Simulation summary

| compound | space group | theory | result |
|---|---|---|---|
| orthorhombic YPd$_5$Au$_2$ | Pbam | r2SCAN meta-GGA | average volume of yttrium atoms by Bader partitioning 12.8 Å³; average volume of palladium atoms by Bader partitioning 16.5 Å³; average volume of gold atoms by Bader partitioning 19.0 Å³ |
| trigonal CsKReF$_6$ | P$\bar{3}$1c | r2SCAN meta-GGA | average volume of cesium atoms by Bader partitioning 38.0 Å³; average volume of potassium atoms by Bader partitioning 20.1 Å³; average volume of rhenium atoms by Bader partitioning 11.8 Å³; average volume of fluorine atoms by Bader partitioning 17.2 Å³ |
| orthorhombic Y$_3$Ni$_2$Ga$_2$ | Pbcm | r2SCAN meta-GGA | average volume of yttrium atoms by Bader partitioning 17.0 Å³; average volume of nickel atoms by Bader partitioning 19.7 Å³; average volume of gallium atoms by Bader partitioning 24.3 Å³ |
| cubic perovskite CsEuF$_3$ | - | r2SCAN meta-GGA | average volume of cesium atoms by Bader partitioning 37.2 Å³; average volume of europium atoms by Bader partitioning 18.4 Å³; average volume of fluorine atoms by Bader partitioning 17.8 Å³ |
| orthorhombic BaCdO$_2$ | Pnma | r2SCAN meta-GGA | average volume of barium atoms by Bader partitioning 23.1 Å³; average volume of cadmium atoms by Bader partitioning 16.0 Å³; average volume of oxygen atoms by Bader partitioning 14.3 Å³ |
| monoclinic ordered VBr$_{0.5}$Cl$_{1.5}$ | C2/m | r2SCAN+U+rVV10 | average volume of vanadium atoms by Bader partitioning 11.4 Å³; average volume of bromine atoms by Bader partitioning 30.9 Å³; average volume of chlorine atoms by Bader partitioning 27.7 Å³ |
| tetragonal Rb$_3$Na$_2$I$_3$Cl$_2$ | I4/mmm | r2SCAN+rVV10 | average volume of rubidium atoms by Bader partitioning 30.6 Å³; average volume of sodium atoms by Bader partitioning 10.5 Å³; average volume of iodine atoms by Bader partitioning 66.3 Å³; average volume of chlorine atoms by Bader partitioning 39.7 Å³ |
| cubic GaMo$_4$Te$_8$ | F$\bar{4}$3m | r2SCAN+rVV10 | average volume of gallium atoms by Bader partitioning 17.8 Å³; average volume of molybdenum atoms by Bader partitioning 16.2 Å³; average volume of tellurium atoms by Bader partitioning 30.4 Å³ |
| monoclinic Mn$_3$FeCr$_8$O$_{16}$ | Cm | r2SCAN+U | average volume of manganese atoms by Bader partitioning 11.8 Å³; average volume of iron atoms by Bader partitioning 11.6 Å³; average volume of chromium atoms by Bader partitioning 7.7 Å³; average volume of oxygen atoms by Bader partitioning 12.0 Å³ |
| tetragonal Nb$_3$S | I$\bar{4}$2m | r2SCAN meta-GGA | average volume of niobium atoms by Bader partitioning 16.2 Å³; average volume of sulfur atoms by Bader partitioning 16.7 Å³ |
| orthorhombic Nb$_{12}$Pd$_3$In | Pmmm | r2SCAN meta-GGA | average volume of niobium atoms by Bader partitioning 16.7 Å³; average volume of palladium atoms by Bader partitioning 20.7 Å³; average volume of indium atoms by Bader partitioning 20.3 Å³ |
| monoclinic Sr$_2$BiGaO$_6$ | P2$_1$/c | r2SCAN meta-GGA | average volume of strontium atoms by Bader partitioning 15.9 Å³; average volume of bismuth atoms by Bader partitioning 12.1 Å³; average volume of gallium atoms by Bader partitioning 7.0 Å³; average volume of oxygen atoms by Bader partitioning 13.3 Å³ |
| orthorhombic V$_3$WMo$_8$ | Immm | r2SCAN meta-GGA | average volume of vanadium atoms by Bader partitioning 10.8 Å³; average volume of tungsten atoms by Bader partitioning 17.1 Å³; average volume of molybdenum atoms by Bader partitioning 16.3 Å³ |
| monoclinic K$_2$LaCeTe$_4$ | P2/m | r2SCAN+rVV10 | average volume of potassium atoms by Bader partitioning 22.6 Å³; average volume of lanthanum atoms by Bader partitioning 23.8 Å³; average volume of cerium atoms by Bader partitioning 23.1 Å³; average volume of tellurium atoms by Bader partitioning 53.1 Å³ |
| MnCo2InC | P4/mmm | r2SCAN meta-GGA | average volume of manganese atoms by Bader partitioning 10.8 Å³; average volume of cobalt atoms by Bader partitioning 11.5 Å³; average volume of indium atoms by Bader partitioning 17.2 Å³; average volume of carbon atoms by Bader partitioning 9.4 Å³ |
| LaRhPdSn2 | P4/nmm | r2SCAN meta-GGA | average volume of lanthanum atoms by Bader partitioning 23.0 Å³; average volume of rhodium atoms by Bader partitioning 21.7 Å³; average volume of palladium atoms by Bader partitioning 23.0 Å³; average volume of tin atoms by Bader partitioning 21.7 Å³ |